DFT results

crystal; space group; functional; remark; total spin moment [μB/formula unit]
Li3La3Ni2Ge; P-62m; r2SCAN meta-GGA; -; 0.00
MgO; I4/mcm; r2SCAN0; -; 0.00
CoLiAs; P4/nmm; DFT (PBE); -; 0.00
Al2Ni2Co; R-3m; HSE06 hybrid DFT; another spin order may be lower; 1.56
Mg4TeSe3; R3m; r2SCAN+rVV10; -; 0.00
CoZr2Si2; C2/m; r2SCAN meta-GGA; -; 0.00
InCoLi2F7; Ima2; PBE+U; -; 0.00
CuLi3; Fm-3m; r2SCAN meta-GGA; -; 0.00
Ta2SrKO6; P4/mmm; r2SCAN+rVV10; -; 0.00
Sc6CsTe8; P-3; r2SCAN meta-GGA; -; 2.16
CuCo5; P-6m2; HSE06 hybrid DFT; another spin order may be lower; 9.59
Ta2Ba4S9; P321; r2SCAN meta-GGA; -; 0.00
Ti2NiCoO6; R3; DFT-LDA; other calculations of this phase find no net moment; 5.0
Zn2GeO3; P21/c; r2SCAN meta-GGA; -; 0.00
Sn2Ir2Sr; P4/nmm; r2SCAN meta-GGA; -; 0.00
Mn2MgPbO6; R-3; r2SCAN+rVV10; -; 0.00
InTi2ZrC; P4/mmm; r2SCAN meta-GGA; -; 1.04
K3CrO8; I-42m; r2SCAN meta-GGA; the magnetic order is undecided; 1.00
IrNb2B2; Immm; DFT (PBE); -; 0.00
CoAg2Ge2Te5; Pca21; r2SCAN+rVV10; the magnetic order is undecided; 1.01
NiFe4; R-3m; DFT (PBE); doubtful; 10.89
Ga2Au2ErSr; P-3m1; HSE06 hybrid DFT; another spin order may be lower; 3.06
Zr8Ba3N12; P-3m1; r2SCAN meta-GGA; -; 0.00
Rb2IrCl4F2; C2/m; r2SCAN+rVV10; -; 1.00
InPtLu; P-62m; r2SCAN meta-GGA; -; 0.00
Ir2La2K3O12; P-4; r2SCAN meta-GGA; -; 0.00
Cs2PuO2Br4; C2/m; r2SCAN meta-GGA; -; 2.00
ZnSr2N2; I4/mmm; r2SCAN meta-GGA; -; 0.00
Ga2PdRu; Fm-3m; r2SCAN meta-GGA; -; 0.00
Co6TiGe3Si3; P6mm; DFT (PBE); -; 0.01
Ni3Co2W2; Cmmm; r2SCAN meta-GGA; another spin order may be lower; 5.40
FeLuSrBaO6; F-43m; TM; another spin order may be lower; 3.0